Calculated properties

* Al₂O₃ (space group Pna2₁), p-type conduction: HSE06 + SOC (remark: The holes are so heavy that they may hop rather than move in bands, which the calculation assumes) Seebeck coefficient at 600 K (doping 1e+18 per cm³) 834 μV/K, Seebeck coefficient at 600 K (doping 1e+19 per cm³) 636 μV/K, Seebeck coefficient at 600 K (doping 1e+20 per cm³) 437 μV/K, Seebeck coefficient at 600 K (doping 1e+21 per cm³) 238 μV/K
* Y₂Cu₃Ag (space group P4mm): r²SCAN plasma frequency 4.28 eV, rms Fermi velocity 5.78 ×10⁵ m/s, resistivity times mean free path 16.3 ×10⁻¹⁶ Ω m², lowest plasma frequency 3.41 eV, highest plasma frequency 4.65 eV, resistivity times mean free path along best axis 13.9 ×10⁻¹⁶ Ω m²
* KAgGeF₆ (space group P312): r²SCAN field gradient Vzz (Ge) 0.36 ×10²¹ V/m², field gradient's asymmetry (Ge) 0.00, quadrupole coupling size (Ge) 1.70 MHz, highest NQR line (Ge) 0.283 MHz, field gradient Vzz (F) 12.9 ×10²¹ V/m², field gradient's asymmetry (F) 0.29
* YAuS2 (space group R-3m): r2SCAN+rVV10 magnetic moment 0.00 μB per atom
* PaPuO₄ (space group R3̄m): r2SCAN+U energy above hull 0.0 meV/atom, density 10.92 g/cm³
* orthorhombic CaVO₃: r2SCAN+U largest spin moment within a sphere 0.75 μB, mean spin splitting in the top 1 eV of filled states 0.006 eV, mean spin splitting in the bottom 1 eV of empty states 0.008 eV, best other order less best altermagnet 9.0 meV per magnetic atom
* BSi₂As (space group I4̄2d), under 4.5 GPa pressure: HSE (remark: without LO-TO splitting) highest zone-center phonon 807 cm⁻¹
* CsScO₂ (space group P4/nmm): r²SCAN formation energy -2.90 eV per atom